| Crystal | Symmetry | Method | Result |
|---|---|---|---|
| β-InSe | - | r²SCAN+D3(BJ) | conventional cell volume (8 atoms) 237.4 Å³ |
| Sr₃BaS₆ | No. 44 | DFT (PBEsol) | unit-cell volume 503.6 Å³; number of formula units Z 2; volume per atom 25.18 Å³ |
| Sn₂CdPbSe₄ | No. 47 | r2SCAN meta-GGA | unit cell volume (Z = 1) 213.8 Å³; volume per atom 26.72 Å³ |
| RhW₄ | No. 139 | r2SCAN meta-GGA | conventional cell volume 156.1 Å³; number of atoms in the cell 10 |
| double perovskite Cs2AgInF6 | Fm-3m | HSE06 hybrid DFT | conventional cell volume (Z = 4) 768.0 Å³ |
| L12 GaFe₃ | - | r2SCAN meta-GGA | cell volume V (Z = 1) 48.20 Å³; volume per atom 12.05 Å³ |
| Al₂Ga₂La | No. 139 | DFT (PBEsol) | unit cell volume 198.4 Å³; number of atoms in the cell 10 |
| Al₁₂Mo | No. 204 | DFT (PBEsol) | cell volume (26 atoms) 427.9 Å³ |
| Pt₆NiMg | No. 123 | r2SCAN meta-GGA | unit-cell volume 117.9 Å³; number of atoms in the cell 8; volume per atom 14.74 Å³ |
| CuK₄TlO₂S | No. 123 | MACE-MPA-0 (machine-learned potential) | conventional cell volume 250.0 Å³; number of atoms in the cell 9 |
| PtBaF₄ | No. 140 | r2SCAN meta-GGA | unit-cell volume (24 atoms) 421.7 Å³ |
| hcp Al | No. 194 | vdW-DF2 | cell volume (2 atoms) 35.11 Å³ |